crystal  space group  functional  unit-cell volume [Å³]  number of atoms in the cell
Mg3Ga5  P4/mmm  r2SCAN meta-GGA  145.4  8